Computed values

According to r2SCAN with HSE06 band edges, the point defect Zn_Sn in copper zinc tin sulphide [#31] (in the growth limit that most favours this defect) has a formation energy (charge 0, Fermi level at VBM) of 2.14 eV, a formation energy (charge -1, Fermi level at VBM) of 2.23 eV and a formation energy (charge -2, Fermi level at VBM) of 2.63 eV.